rutile VO2 (P42/mnm) was studied in HSEsol, where its magnetic moment per formula unit equals 1.00 μB.